Computed values

Task: estimate the r2SCAN result for tetragonal Hf1 Pd2 Rh1 (space group P4/mmm).
Answer: unit-cell volume (4 atoms) 62.00 Å³ and volume per atom 15.50 Å³

Task: estimate the HSE06 result for K2LiInAs2 (space group Cmce).
Answer: volume of the conventional unit cell 1291 Å³ and number of formula units Z 8

Q: What does HSE06 give for Bi12RhTa2ReO28 (space group P1)?
A: The unit cell volume (Z = 1) is 658.2 Å³.

Task: estimate the PBEsol result for rhombohedral C7 Si5 Ti2 (space group R3m).
Answer: unit cell volume (hexagonal axes) 464.4 Å³ and number of formula units Z 3

Task: estimate the r2SCAN result for tetragonal Ce1 Co1 In5 (space group P4/mmm).
Answer: cell volume V (Z = 1) 160.9 Å³ and volume per atom 22.99 Å³

Task: estimate the r²SCAN+rVV10 result for monoclinic As1 Ca1 Fe1 O5 (space group C2/c).
Answer: cell volume 382.1 Å³ and number of formula units Z 4

Q: What does PET-OMat-S (machine-learned potential) give for TaW2Mo5 (space group P42/mmc)?
A: The conventional cell volume (16 atoms) is 258.4 Å³ and the volume per atom is 16.15 Å³.

Q: What does PBEsol give for monoclinic Al4 Ga1 N6 Sc1 (space group Cm)?
A: The conventional cell volume (Z = 2) is 267.5 Å³ and the volume per atom is 11.15 Å³.

Task: estimate the PBE result for rhombohedral Bi1 F6 Li1 (space group R-3) (remark: doubtful).
Answer: unit-cell volume (hexagonal axes) 355.7 Å³ and number of formula units Z 3

Q: What does PBE give for orthorhombic Br3 Ca1 K1 (space group Cmcm)?
A: The volume of the unit cell (Z = 4) is 674.8 Å³ and the volume per atom is 33.74 Å³.

Q: What does SevenNet-0 (machine-learned potential) give for monoclinic Cd1 Li2 Se2 Si1 Te2 (space group C2)?
A: The unit cell volume is 440.6 Å³, the number of formula units Z is 2 and the volume per atom is 27.54 Å³.

Q: What does r2SCAN give for monoclinic ordered CdS0.75Te0.25 (space group C2/m)?
A: The volume of the unit cell is 358.5 Å³, the number of atoms in the cell is 16 and the volume per atom is 22.41 Å³.

Task: estimate the r²SCAN+rVV10 result for Pb (space group Fm-3m).
Answer: cell volume V 121.8 Å³ and number of atoms in the cell 4

Task: estimate the PET-MAD-S 1.6 (machine-learned potential) result for cubic K (space group Im-3m).
Answer: volume of the unit cell 150.8 Å³ and number of atoms in the cell 2

Q: What does HSE06 give for Mg2Hg2Se3S (space group Pm)?
A: The unit-cell volume is 215.4 Å³ and the number of formula units Z is 1.

Task: estimate the MACE-MPA-0 (machine-learned potential) result for monoclinic Co3 Ni6 Pd1 (space group P2_1/m).
Answer: cell volume V (Z = 2) 229.3 Å³

Task: estimate the r²SCAN+D3(BJ) result for C5H8BrIN2OS (space group P-1).
Answer: cell volume (38 atoms) 492.7 Å³ and volume per atom 12.96 Å³

Q: What does r²SCAN+rVV10 give for hexagonal Ac2 O2 Se1 (space group P6_3/mmc)?
A: The volume of the conventional unit cell (Z = 2) is 230.0 Å³ and the volume per atom is 23.00 Å³.

Task: estimate the r2SCAN result for cubic Cl6 Rb2 Te1 (space group Fm-3m).
Answer: unit-cell volume (36 atoms) 1096 Å³

Task: estimate the PET-OMat-S (machine-learned potential) result for orthorhombic Ge1 Pd1 Pt1 Si1 Ti2 (space group Pmm2).
Answer: conventional cell volume (6 atoms) 104.2 Å³ and volume per atom 17.36 Å³

Task: estimate the r2SCAN result for InGaAs2 (space group P3m1).
Answer: cell volume V 102.4 Å³ and number of formula units Z 1

Q: What does LDA give for zinc-blende InSb (space group F-43m)?
A: The volume of the unit cell (Z = 4) is 266.2 Å³.

Task: estimate the HSE06 result for TiNb2Ni3Cu3Al3 (space group Imm2).
Answer: unit-cell volume 319.9 Å³, number of atoms in the cell 24 and volume per atom 13.33 Å³

Task: estimate the LDA result for rhombohedral N2 Ti1 Zr1 (space group R-3m).
Answer: volume of the unit cell (hexagonal axes) 124.5 Å³, number of formula units Z 3 and volume per atom 10.38 Å³

Q: What does HSE06 give for orthorhombic Pb1 S2 Ti1 Zr1 (space group Cmcm)?
A: The volume of the unit cell is 410.7 Å³, the number of atoms in the cell is 20 and the volume per atom is 20.53 Å³.

Q: What does PBEsol give for fcc La (space group Fm-3m)?
A: The unit-cell volume (4 atoms) is 134.3 Å³ and the volume per atom is 33.58 Å³.

Task: estimate the r2SCAN result for orthorhombic Al2 Ca1 Ir1 (space group Pnma).
Answer: unit-cell volume 303.8 Å³ and number of atoms in the cell 16

Q: What does LDA give for trigonal Cl1 I1 Pb1 (space group P3m1)?
A: The cell volume (Z = 1) is 100.5 Å³.

Q: What does PBEsol give for monoclinic Mg3 O5 Zn2 (space group C2/m)?
A: The volume of the unit cell is 190.1 Å³ and the number of formula units Z is 2.

Task: estimate the OFR2 result for hexagonal Ag1 Si1 Y1 (space group P-6m2).
Answer: volume of the unit cell (3 atoms) 60.22 Å³

Task: estimate the HSE06 result for cubic Au4 Cd1 Sc1 (space group F-43m).
Answer: unit cell volume 465.0 Å³, number of formula units Z 4 and volume per atom 19.38 Å³

Q: What does r2SCAN give for orthorhombic Ca1 N3 Ru1 (space group Cmcm)?
A: The volume of the unit cell (Z = 4) is 273.1 Å³.